Simulation summary

1. Mg$_3$CdO$_4$ in #44: optPBE-vdW unit cell volume (16 atoms) 201.5 Å³
2. Nb$_6$O$_{13}$ in #12: r²SCAN cell volume 519.1 Å³, number of formula units Z 2
3. FeO2 in P42/mnm: revTPSS unit cell volume (6 atoms) 53.04 Å³
4. Heusler MnCo$_2$Ge: HISS (remark: doubtful) volume of the conventional unit cell 220.9 Å³, number of atoms in the cell 16
5. Ta$_2$Si in #140: SevenNet-l3i5 (machine-learned potential) unit cell volume (12 atoms) 195.2 Å³
6. In$_2$NP in #156: CHGNet 0.3.0 (machine-learned potential) volume of the unit cell (4 atoms) 82.92 Å³
7. Pb₄CdTeSSe₃ in Pm, no. 6: GGA-PBEsol unit cell volume (Z = 2) 551.4 Å³, volume per atom 27.57 Å³
8. Ge7Se6Te in C2/m: LDA cell volume V (28 atoms) 606.0 Å³